First-principles data

According to r2SCAN+D3(BJ), C5H4N2O3S2 (P-1) (at 1 GPa) has a maximum first-shell S–neighbour separation r_max of 1.755 Å and a volume change of -4.724 %.